Task: estimate the r²SCAN result for Ni2Y3Zn9 in Immm.
Answer: unit cell volume (28 atoms) 469.0 Å³

Q: What does r2SCAN+rVV10 give for CH3NH3SnI3 in Pm?
A: The unit cell volume (12 atoms) is 239.0 Å³ and the volume per atom is 19.92 Å³.

Q: What does r2SCAN+U give for Ag5Co3F12 in P-62m?
A: The unit cell volume (20 atoms) is 267.0 Å³ and the volume per atom is 13.35 Å³.

Q: What does optB88-vdW give for barium hafnium sulfide in P3m1?
A: The cell volume V (5 atoms) is 127.7 Å³.

Task: estimate the r²SCAN result for Al7Rh in Fm-3m.
Answer: conventional cell volume (Z = 4) 481.9 Å³ and volume per atom 15.06 Å³

Q: What does PET-OMat-S (machine-learned potential) give for Hf4Pt4AlInSb2 in I-4?
A: The unit cell volume is 507.8 Å³, the number of formula units Z is 2 and the volume per atom is 21.16 Å³.

Q: What does r²SCAN give for CoRhS4 in P2_1/c?
A: The volume of the unit cell (Z = 2) is 180.5 Å³.

Q: What does r2SCAN+rVV10 give for GeSb2Se5 in P2_1/m?
A: The unit-cell volume is 453.0 Å³ and the number of formula units Z is 2.